First-principles data

Compound; Space group; Functional; Remark; Result
GeMnO4; Pmn2_1, #31; r2SCAN, quasi-harmonic to first order, at constant pressure, with the electrons' part, if any; -; heat capacity at constant pressure at room temperature (r2SCAN) 103.8 J/(mol K)
CoNi14Zn; Amm2, #38; r²SCAN; -; "energy above the convex hull 38 meV atom⁻¹; cohesive energy per atom 4.46 eV/atom; density of states at the Fermi level 1.08 per eV per atom; γ_band 40.6 mJ/(mol K²); density ρ 9.20 g/cm^3"
AgK3Te4; Immm, #71; r2SCAN+rVV10; -; "energy above the convex hull 96 meV atom⁻¹; cohesive energy per atom 2.71 eV/atom; density of states at the Fermi level 0.30 per eV per atom; γ_band 5.60 mJ/(mol K²); density ρ 3.96 g/cm^3; ΔEf with SOC -0.718 eV/atom"
A15 IrNb3; -; GGA-PBEsol; -; "αV/3 (300 K) 5.404 ppm/K; overall Grueneisen parameter (T = 300 K) 1.631; Cp(300 K) 97.00 J/(mol K); entropy (298.15 K) 132.56 J/(mol K)"
CrLiSe4U; Imma, #74; r²SCAN; -; "energy above the convex hull 32 meV atom⁻¹; cohesive energy per atom 4.23 eV/atom; density of states at the Fermi level 0.03 per eV per atom; γ_band 0.49 mJ/(mol K²); density ρ 5.86 g/cm^3; ΔEf with SOC -1.280 eV/atom"
Hf4N; Pm-3m, #221; r²SCAN; -; "energy above the convex hull 82 meV atom⁻¹; cohesive energy per atom 6.81 eV/atom; density of states at the Fermi level 0.86 per eV per atom; γ_band 10.10 mJ/(mol K²); density ρ 13.32 g/cm^3; ΔEf with SOC -0.764 eV/atom"
SeSi; C2, #5; r2SCAN+rVV10; -; "energy above the convex hull 99 meV atom⁻¹; cohesive energy per atom 4.04 eV/atom; density of states at the Fermi level 0.03 per eV per atom; γ_band 0.14 mJ/(mol K²); density ρ 3.39 g/cm^3"
BiPd6Zn2; C2/m, #12; r²SCAN; -; "energy above the convex hull 94 meV atom⁻¹; cohesive energy per atom 3.63 eV/atom; density of states at the Fermi level 0.54 per eV per atom; γ_band 11.52 mJ/(mol K²); density ρ 11.22 g/cm^3; ΔEf with SOC -0.293 eV/atom"
BaO8S2V; R-3, #148; r2SCAN+U; -; "entropy of lattice vibrations at 50 K 19 J/(mol K); entropy of lattice vibrations at 100 K 66 J/(mol K); entropy of lattice vibrations at 200 K 154 J/(mol K); entropy of lattice vibrations at 298 K 224 J/(mol K); entropy of lattice vibrations at 600 K 384 J/(mol K); entropy of lattice vibrations at 1000 K 523 J/(mol K)"
In2NTi6; P-3m1, #164; PBEsol+DMFT; -; Sommerfeld coefficient γ 38.826 mJ/(mol K²)
glassy Ge46Ga12As11Se31; -; r2SCAN+rVV10; a learned potential made the glass; "lattice vibrational entropy at room temperature 4.47 k_B per atom; ZPE 28.9 meV atom⁻¹"
YZn11; I4_1/amd, #141; r²SCAN; -; "energy above the convex hull 0.0 meV atom⁻¹; cohesive energy per atom 1.92 eV/atom; density of states at the Fermi level 0.21 per eV per atom; γ_band 5.9 mJ/(mol K²); density ρ 7.36 g/cm^3"
Ba2Se4Ti; P2_1/m, #11; r2SCAN+rVV10; -; "entropy of lattice vibrations at 50 K 54.6 J/(mol K); entropy of lattice vibrations at 100 K 130.2 J/(mol K); entropy of lattice vibrations at 200 K 230.3 J/(mol K); entropy of lattice vibrations at 298 K 295.4 J/(mol K); entropy of lattice vibrations at 600 K 413.7 J/(mol K); entropy of lattice vibrations at 1000 K 502.6 J/(mol K)"
La6As3Se2S; C2/m; r2SCAN+rVV10; -; "energy above the convex hull 4 meV atom⁻¹; cohesive energy per atom 5.71 eV/atom; density of states at the Fermi level 0.39 per eV per atom; γ_band 11.0 mJ/(mol K²); density ρ 6.10 g/cm^3"
Sr5Ag2Bi5; C2/m; r2SCAN+rVV10; -; "energy above the convex hull 34 meV atom⁻¹; cohesive energy per atom 3.23 eV/atom; density of states at the Fermi level 0.34 per eV per atom; γ_band 9.6 mJ/(mol K²); density ρ 7.17 g/cm^3; ΔEf with SOC -0.820 eV/atom"
Mg4MnTe5; I-4, #82; r2SCAN+rVV10; -; "CV at 50 K 97 J/(mol K); CV at 100 K 165 J/(mol K); CV at 200 K 220 J/(mol K); CV at 298 K 235 J/(mol K); CV at 600 K 246 J/(mol K); CV at 1000 K 248 J/(mol K)"